Calculated properties

CsRb4AgO2Te in P4/mmm
functional: r²SCAN
direction-averaged optical dielectric constant: 3.295
long-wavelength index of refraction (isotropic average): 1.815

zinc blende MgSe
functional: PBEsol+D4
direction-averaged optical dielectric constant: 4.759
long-wavelength index of refraction (isotropic average): 2.182
birefringence n_∥ − n_⊥ relative to the optic axis: 0.000
experiment: MgSe (halite type, Fm-3m): refractive index = 2.48 (at 589 nm); MgSe (rock salt, Fm-3m): electronic permittivity = 5.9

MgHfIrTl in F-43m
functional: GGA-PBEsol
remark: doubtful
direction-averaged optical dielectric constant: 21.82
long-wavelength index of refraction (isotropic average): 4.671

ZnLiCsTe2 in P3m1
functional: r²SCAN
remark: doubtful
direction-averaged optical dielectric constant: 5.506
long-wavelength index of refraction (isotropic average): 2.347

TaBiSr2O6 in R-3
functional: r2SCAN+D3(BJ)-ATM
direction-averaged optical dielectric constant: 4.992
long-wavelength index of refraction (isotropic average): 2.234
birefringence n_∥ − n_⊥ relative to the optic axis: -0.037

ordered Cs0.5Na2.5H2F in Cmmm
functional: r²SCAN
direction-averaged optical dielectric constant: 2.602
long-wavelength index of refraction (isotropic average): 1.613

GaPbCsCl6 in P312, lattice fixed to that of CsPbInCl6
functional: r²SCAN
direction-averaged optical dielectric constant: 2.676
long-wavelength index of refraction (isotropic average): 1.636
birefringence n_∥ − n_⊥ relative to the optic axis: -0.171

Al3GaC2O2 in Fmm2, -0.8% uniaxial strain along [010]
functional: GGA-PBEsol
remark: doubtful
direction-averaged optical dielectric constant: 5.806
long-wavelength index of refraction (isotropic average): 2.410

Na6TePo2 in Immm
functional: r2SCAN+D3(BJ)-ATM
direction-averaged optical dielectric constant: 4.313
long-wavelength index of refraction (isotropic average): 2.077

Ba4P2O in Cmce, +1% (001) biaxial strain, out-of-plane dimension fixed
functional: r²SCAN
remark: doubtful
direction-averaged optical dielectric constant: 6.934
long-wavelength index of refraction (isotropic average): 2.633

Cs2P2S5O in Imm2
functional: GGA-PBEsol
direction-averaged optical dielectric constant: 3.428
long-wavelength index of refraction (isotropic average): 1.851

CdSr2O2ClBr in I4mm
functional: PBEsol+U
direction-averaged optical dielectric constant: 4.033
long-wavelength index of refraction (isotropic average): 2.008
birefringence n_∥ − n_⊥ relative to the optic axis: -0.007

ordered Cs0.5Rb0.5GaO2 in I-4
functional: r²SCAN
direction-averaged optical dielectric constant: 3.182
long-wavelength index of refraction (isotropic average): 1.784
birefringence n_∥ − n_⊥ relative to the optic axis: -0.022

GaIn3Sc3N7 in R3m, +1% (0001) biaxial strain, out-of-plane dimension fixed
functional: GGA-PBEsol
remark: doubtful
direction-averaged optical dielectric constant: 10.40
long-wavelength index of refraction (isotropic average): 3.225

VLi2KSe4 in I-42m
functional: r²SCAN
remark: doubtful
direction-averaged optical dielectric constant: 5.721
long-wavelength index of refraction (isotropic average): 2.392

SrGeN2 in I-42d
functional: GGA-PBEsol
direction-averaged optical dielectric constant: 5.813
long-wavelength index of refraction (isotropic average): 2.411
birefringence n_∥ − n_⊥ relative to the optic axis: -0.119

SnAl2ZnAs4 in I-42m
functional: GGA-PBEsol
remark: doubtful
direction-averaged optical dielectric constant: 12.41
long-wavelength index of refraction (isotropic average): 3.523

SnZrSe4 in I-4
functional: GGA-PBEsol
remark: doubtful
direction-averaged optical dielectric constant: 8.497
long-wavelength index of refraction (isotropic average): 2.915

ordered Cs0.5Rb1.5Te0.75Se0.25 in Fmm2
functional: GGA-PBEsol
direction-averaged optical dielectric constant: 3.549
long-wavelength index of refraction (isotropic average): 1.884

Zn4Se2STe in I-42m
functional: GGA-PBEsol
remark: doubtful
direction-averaged optical dielectric constant: 7.592
long-wavelength index of refraction (isotropic average): 2.755

SrRaBr4 in R-3m
functional: SG4
direction-averaged optical dielectric constant: 3.281
long-wavelength index of refraction (isotropic average): 1.811
birefringence n_∥ − n_⊥ relative to the optic axis: 0.000

SrTa2O6 in C2/m
functional: r²SCAN
direction-averaged optical dielectric constant: 3.613
long-wavelength index of refraction (isotropic average): 1.901

AuCs4Br3 in Cmmm
functional: GGA-PBEsol
direction-averaged optical dielectric constant: 2.924
long-wavelength index of refraction (isotropic average): 1.710

ZnO in F-43m
functional: r2SCAN+D3(BJ)
remark: doubtful
direction-averaged optical dielectric constant: 4.488
long-wavelength index of refraction (isotropic average): 2.119
experiment: ZnO (P63mc): refractive index = 2.008 (298 K); ZnO (wurtzite, P63mc): electronic permittivity = 3.75

CsRbHgGeSe4 in I-4
functional: GGA-PBEsol
remark: doubtful
direction-averaged optical dielectric constant: 6.490
long-wavelength index of refraction (isotropic average): 2.548

Pb5ZnSe6 in C2/m
functional: r²SCAN
remark: doubtful
direction-averaged optical dielectric constant: 15.20
long-wavelength index of refraction (isotropic average): 3.899

ordered Cd0.4Zn0.6S0.6Se0.4 in Imm2, under biaxial strain of +3% in the (010) plane
functional: GGA-PBEsol
remark: doubtful
direction-averaged optical dielectric constant: 6.971
long-wavelength index of refraction (isotropic average): 2.640

CrMgSr2O6 in I4/m
functional: r²SCAN
remark: doubtful
direction-averaged optical dielectric constant: 7.559
long-wavelength index of refraction (isotropic average): 2.749

SnBaKRbI6 in R3
functional: r²SCAN
direction-averaged optical dielectric constant: 3.590
long-wavelength index of refraction (isotropic average): 1.895
birefringence n_∥ − n_⊥ relative to the optic axis: 0.002

PbSr2GeO4 in Pmm2
functional: GGA-PBEsol
remark: doubtful
direction-averaged optical dielectric constant: 4.712
long-wavelength index of refraction (isotropic average): 2.171

Lu2TeSeH2 in P-6m2, 2 + 2 superlattice
functional: GGA-PBEsol
remark: doubtful
direction-averaged optical dielectric constant: 10.82
long-wavelength index of refraction (isotropic average): 3.289

ordered Si0.5Ge0.5O2 in P1
functional: r2SCAN+D3(BJ)-ATM
direction-averaged optical dielectric constant: 2.640
long-wavelength index of refraction (isotropic average): 1.625